Simulation summary

ordered Sn0.125Ge0.625Si0.25 (space group No. 25); r2SCAN; lowest optical phonon at the zone centre (negative if imaginary) 73.13 cm⁻¹
Ga2BaGe2 (space group No. 164); r2SCAN; unscreened plasma energy of free electrons 2.39 eV; least unscreened plasma energy over polarisations 1.77 eV; lowest plasmon 12.37 eV; sunlight absorbed by an opaque piece 54 %; daylight through a 10 nm film 26 %; width of hyperbolic range 0.00 eV
cubic ScPt3(100)/TiO2(100) [P4_2/mnm] interface; r2SCAN+rVV10 (remark: this method failed a lab check: work of separation); work of separation 1.63 J/m²
C13H8Br2INO (space group No. 2); r2SCAN+rVV10; electron density of states mass 7.6 m_e; effective density of conduction states at 300 K 5.3e+20 per cm³; distance to the next conduction band 0.26 eV; hole mass 2.9 m_e; hole density of states mass 5.7 m_e; effective density of valence states at 300 K 3.4e+20 per cm³